[r2SCAN] TaAlSi (Fdd2): σ_abs/V for a small spherical nanoparticle in water at λ = 400–700 nm = 12 μm²/μm³, σ_abs/V for a small spherical nanoparticle in water at λ = 700–1350 nm = 5.4 μm²/μm³
[r2SCAN+rVV10] Fr₃K₂CuSb₂ (R-3m): formation energy from the elements = -0.5 eV/atom
[r2SCAN+rVV10] amorphous BSiOxNy (B:Si = 58:42, O:N = 93:7) (remark: a learned potential made the glass): density (d) = 2.073 g cm⁻³, Young's modulus E = 44.046 GPa, average number of nearest neighbors per cation = 3.404, average distance between bonded atoms = 1.502 Å, energy of formation = -2.581 eV/atom
[r2SCAN] Sr2InOsO6 (P21/c): average second-order on-site IFC of Sr atoms = 110 N/m, average second-order on-site IFC of In atoms = 276 N/m, average second-order on-site IFC of Os atoms = 617 N/m, average second-order on-site IFC of O atoms = 184 N/m
[r2SCAN] AsP₂O₇ (P1): elastic stiffness constant C44 = 45.0 GPa, elastic stiffness constant C55 = 57.6 GPa, elastic stiffness constant C66 = 30.7 GPa, elastic stiffness constant C14 = -0.1 GPa, elastic stiffness constant C15 = -1.8 GPa, elastic stiffness constant C16 = 18.0 GPa
[r2SCAN+SOC] Ba2Ca2Sb2S (I4/mmm), electrons (remark: The undoped crystal's own electrons and holes change the coefficient by 10 μV/K or more up to 10¹⁸ per cm³ at 900 K, and the second set's often at heavier doping and lower temperature too. Those values hang on the gap, and on giving electrons and holes the same relaxation time. r2SCAN usually makes a gap too narrow. HSE06 gives these bands a gap of 0.88 eV): S (600 K, doping 1e+18 cm⁻³) = -450 uV/K, S (600 K, doping 1e+19 cm⁻³) = -259 uV/K, S (600 K, doping 1e+20 cm⁻³) = -103 uV/K
[r2SCAN+rVV10] Fm-3m SrO(100) on Fm-3m PbSe(110): work of separation (WoS) = 0.54 J/m2, closest atomic contact across the interface = 2.33 Å, interfacial dipole energy = -1.32 eV
[r2SCAN] CaMg10Ag2 (Fmmm) (remark: metallic, and in good metals electrons carry most of the heat): K/G = 2.03, vl = 5.04 km/s, shear wave velocity = 2.75 km/s, average speed of sound = 3.07 km/s, TD = 323 K, minimum lattice thermal conductivity κ_min = 0.73 W m⁻¹ K⁻¹
[r2SCAN+rVV10] P-3m1 SrMg2Sb2(0001) on P4/nmm PbClF(001): work of separation (WoS) = 0.48 J/m2, closest atomic contact across the interface = 2.51 Å, interfacial dipole energy = -0.15 eV
[r2SCAN] Ti₂TaSi₂ (P4/mbm): theoretical density = 7.270 g cm⁻³, mean nearest-neighbor separation = 2.501 Å, lattice parameter a = 6.681 Å, c-axis length = 3.407 Å, ⟨dNN⟩ (Ta site, 4-fold coordination) = 2.636 Å
[r2SCAN] Ca2MnAs2 (Cmc21), at 300 K: κ_lat = 3.0 W m⁻¹ K⁻¹, isotopically pure lattice thermal conductivity = 3.0 W m⁻¹ K⁻¹, polycrystalline lattice thermal conductivity (100 nm grain size) = 2.2 W m⁻¹ K⁻¹, thermal diffusivity α (lattice only) = 1.9 mm²/s, volumetric specific heat at constant volume = 1.61 MJ/(m³ K), heat-capacity-weighted mean anharmonic linewidth relative to frequency (%) = 1.3
[r2SCAN+rVV10] GdPdBi (F-43m): Gd-site μ_spin magnitude (incl. SOC) = 7.04 Bohr magnetons
[r2SCAN+rVV10] Sc₂GeTe₄ (I-42d): calculated E_gap = 0.3 eV
[r2SCAN+rVV10] γ′-Cu₃Al(100)/tetragonal CrO₂(101) stack: work of separation (WoS) = 2.96 J/m2, closest atomic contact across the interface = 1.82 Å, contact potential difference = -1.07 eV
[r2SCAN with HSE06 band edges] Ca3N2 (R-3c), C on N's site, in the growth that favours it most: energy of defect formation with the Fermi level at the gap centre = 3.05 eV
[r2SCAN] HfZr5N5 (C2/m): worst-axis ρ0λ = 21.5 ×10⁻¹⁶ Ω m²